{"formula": "BaCa4Te5", "sg": "C2/m", "xc": "r²SCAN+rVV10", "m*_DOS (electrons) [m₀]": 0.74, "effective conduction band density of states (300 K) [per cm³]": 1.6e+19, "CB1–CB2 separation [eV]": 0.95, "valence-band hole effective mass [m₀]": 0.63, "density of states effective mass of holes [m₀]": 0.94, "effective DOS N_v (T = 300 K) [per cm³]": 2.3e+19}
{"formula": "C10H8CdN2O2S2", "sg": "P21/c", "xc": "r²SCAN+rVV10", "nitrogen 2p occupation number per atom": 2.4, "centroid of the occupied N 2p PDOS (E_VBM = 0) [eV]": -6.90, "hydrogen 1s occupation number per atom": 0.7, "centroid of the occupied H 1s PDOS (E_VBM = 0) [eV]": -6.37, "cadmium 4d occupation number per atom": 10, "centroid of the occupied Cd 4d PDOS (E_VBM = 0) [eV]": -7.21}
{"formula": "Na3VCl6", "sg": "C2", "xc": "r²SCAN+U+rVV10", "formation energy per atom [eV/atom]": -1.83}
{"formula": "Sr2Ca3Pd2", "sg": "C2/m", "xc": "DFT-r2SCAN", "bare Drude plasma energy [eV]": 2.44, "lowest of the three principal unscreened plasma energies [eV]": 2.21, "energy of the lowest plasmon mode [eV]": 6.37, "negative of the ratio of the real to the imaginary part of the permittivity at 633 nm": 1.1, "solar energy absorption of an opaque layer [%]": 37, "T_vis of a 10 nm film [%]": 53}